DFT results

## B2 LaMg [Pm-3m]
r²SCAN results
density of states at the Fermi level: 1.07 per eV per atom

## NiRhPt [Cmcm]
r²SCAN results
density of states at the Fermi level: 1.06 per eV per atom

## Pd4Ga3Si [R3]
r²SCAN results
density of states at the Fermi level: 0.19 per eV per atom

## Y6BiAs4 [Cmcm]
r2SCAN+rVV10 results
density of states at the Fermi level: 0.34 per eV per atom

## CoSi4 [I4/mmm]
r²SCAN results
density of states at the Fermi level: 0.22 per eV per atom

## Ba6Pt2N [P2_1/c]
r²SCAN results
density of states at the Fermi level: 0.73 per eV per atom

## Sr6Zn5In [Cmmm]
r²SCAN results
density of states at the Fermi level: 0.67 per eV per atom

## PdSnAs [P21/c]
r²SCAN results
density of states at the Fermi level: 0.17 per eV per atom